Calculated properties

At the r2SCAN+rVV10 level, a-(TiO2)0.72(BaO)0.28 (remark: a learned potential made the glass) shows a density (d) of 4.476 g/cm3, an E of 85.188 GPa, an average number of nearest neighbors per cation of 6.332, a mean bond distance of 2.270 Å and an energy of formation from the elements of -3.376 eV per atom.

At the r2SCAN meta-GGA level, Zr8Tc [#155] shows a theoretical density of 6.90 g/cm3, a ΔE vs. competing phases of 129 meV per atom, an atomization energy per atom of 5.72 eV per atom and a DOS(E_F) of 1.29 per eV per atom.

According to r2SCAN meta-GGA, Ti19AsS36 [P-3m1] has a theoretical density of 3.25 g/cm3, a ΔE vs. competing phases of 25 meV per atom, an atomization energy per atom of 5.01 eV per atom and a DOS(E_F) of 0.48 per eV per atom.

At the r2SCAN+rVV10 level, a-SnO2–In2O3–Ga2O3 (76.5 mol% SnO2, 13 mol% In2O3, 10.5 mol% Ga2O3) (remark: a learned potential made the glass) shows a mass per unit volume of 6.52 g/cm3.

According to r2SCAN meta-GGA, Na2CdSiO4 [#121] has a theoretical density of 3.84 g/cm3 and a ΔE vs. competing phases of 48 meV per atom.

According to r2SCAN meta-GGA, Ti2GaB6 [#166] has a theoretical density of 4.872 g/cm3, an average nearest-neighbor distance of 1.953 Å, an a of 5.205 Å, a lattice parameter c of 10.04 Å and a ⟨d⟩ from the Ti site to its 12 NNs of 2.410 Å.

At the r2SCAN meta-GGA level, Sc7Mn6Ge8 [#139] shows a theoretical density of 5.62 g/cm3, a ΔE vs. competing phases of 35 meV per atom, an atomization energy per atom of 4.39 eV per atom and a DOS(E_F) of 0.36 per eV per atom.

According to r2SCAN meta-GGA, TlPN2 [#122] has a theoretical density of 8.43 g/cm3, a ΔE vs. competing phases of 175 meV per atom and an atomization energy per atom of 3.93 eV per atom.

At the HSE06 hybrid DFT level, Ru3As7P5 [#1] shows a theoretical density of 6.272 g/cm3, an average nearest-neighbor distance of 2.301 Å, an a of 4.890 Å, a lattice constant b of 7.456 Å, a lattice parameter c of 7.809 Å and an average distance from P to its 4 nearest neighbors of 2.338 Å.

At the r2SCAN meta-GGA level, Pd2InAl [P4/mmm] shows a theoretical density of 9.30 g/cm3, a ΔE vs. competing phases of 25 meV per atom, an atomization energy per atom of 4.27 eV per atom and a DOS(E_F) of 0.32 per eV per atom.

Experiment gives CaAl4O7 (C2/c) a density of 2.9 g/cm³ (specific gravity). According to r2SCAN meta-GGA, CaAl4O7 [C2/c] has a theoretical density of 2.90 g/cm3, a ΔE vs. competing phases of 3 meV per atom and an atomization energy per atom of 6.34 eV per atom.

At the r2SCAN+rVV10 level, SrZn2As2 [#164] shows a theoretical density of 5.55 g/cm3, a ΔE vs. competing phases of -91 meV per atom and an atomization energy per atom of 3.09 eV per atom.